First-principles data

Crystal	Space group	System	Method	Remark	Result
AlB3PNAs2	Cm	-	DFT (r2SCAN)	-	P–neighbour distance averaged over the 4 closest atoms 2.077 Å; N–neighbour distance averaged over the 4 closest atoms 1.799 Å
monolayer MoSSe (S side down) on Sc(10-10)	-	-	r²SCAN+rVV10	the sheet didn't stay whole	unrelaxed W_sep 3.49 J/m²; interfacial spacing 1.61 Å; WF of the contact 3.70 eV; VL shift on addition of the two-dimensional layer 0.729 eV
CdPuTe₃Tl	No. 63	-	r²SCAN+rVV10	-	magnetization 0.29 T
LuMg(110)/PbSe(110)	-	-	r²SCAN+rVV10	this method failed a lab check: work of separation	work per unit area to separate the interface into two free surfaces 1.87 J/m²
Cd₂HgO₃	No. 166	electrons as charge carriers	r²SCAN with spin–orbit coupling	The undoped crystal's own electrons and holes change the coefficient by 10 μV/K or more up to 10¹⁸ per cm³ at 600 K and up to 10¹⁹ at 900 K, and the second set's often at heavier doping and lower temperature too. Those values hang on the gap, and on giving electrons and holes the same relaxation time. r2SCAN usually makes a gap too narrow. HSE06 gives these bands a gap of 1.35 eV	peak thermoelectric power factor per relaxation time at 300 K 1.8 ×10¹⁰ W/(m K² s); peak thermoelectric power factor per relaxation time at 600 K 5.0 ×10¹⁰ W/(m K² s); peak thermoelectric power factor per relaxation time at 900 K 9.0 ×10¹⁰ W/(m K² s)
La2CoCu	P4/mmm	-	r²SCAN with spin–orbit coupling	-	orbital contribution to the La magnetic moment with spins oriented along the c axis -0.007 μB; orbital contribution to the Co magnetic moment with spins oriented along the c axis 0.061 μB; μ_orb of Co (spins ∥ a) 0.061 μB
LaO₁₀Pd₄Y₃	No. 6	-	DFT (r2SCAN)	-	lowest ω_opt(Γ) (< 0 if imaginary) 103.9 cm-1; relative permittivity εr (electronic contribution, averaged over directions) 6.552; directionally averaged long-wavelength refractive index 2.560
aluminogermanate sodalite Al₃Ge₃ILi₄O₁₂	-	-	DFT (r2SCAN)	signs depend on the cell's orientation	piezoelectric stress coefficient e14 0.17 C m⁻²
HfAl2Mn3	P4/mmm	+5.4% shear strain between [100] and [001]	hybrid DFT (HSE06)	without LO-TO splitting	highest phonon wavenumber at q = 0 (without LO–TO splitting) 301 cm-1
C₁₆H₁₂N₈S₂	No. 2	-	r²SCAN+rVV10	-	density-of-states mass of conduction electrons 8.8 mₑ; Nc at 300 K 6.6e+20 cm^-3; E_CB2 − E_CB1 0.78 eV; effective mass of a hole (m*h) 7.9 mₑ; hole DOS effective mass 8.3 mₑ; Nv at 300 K 6e+20 cm^-3
RbF·H2O	Pnma	-	DFT (r2SCAN)	-	shear modulus 9.0 GPa; Young's modulus 23.8 GPa; lateral contraction ratio ν 0.32; theoretical density 2.94 g/cm³; B 22.4 GPa; universal elastic anisotropy index 0.76
olivine-type Ca₂GeS₄	-	absolute temperature 300 K	r²SCAN+rVV10	-	a-axis lattice thermal conductivity of a single 100 nm grain 1.7 W/m·K; lattice contribution to the thermal conductivity along b within one grain of size 100 nm 2.6 W/m·K; intragrain lattice thermal conductivity along c for a grain size of 100 nm 3.3 W/m·K